formula	space group	functional	r2SCAN+U volume at 300 K including vibrational effects [A^3/atom]
cubic Cr4SiSe8	No. 216	r2SCAN+U, at 300 K with vibrations	22.22